Computed values

Q: What does HSE06 give for La 3d5/2 core-level photoemission in CaFe2O4-type BaLa2O4?
A: The binding energy from the valence band top is 826.57 eV.

Q: What does r2SCAN give for Ga 2p core-level photoemission in In3GaP4 (space group #215) (reference: gallium, in space group 64)?
A: The binding energy from the valence band top is 1116.53 eV, the binding energy shift is 0.13 eV, the initial state part of the shift is -0.55 eV and the screening part of the shift is 0.68 eV.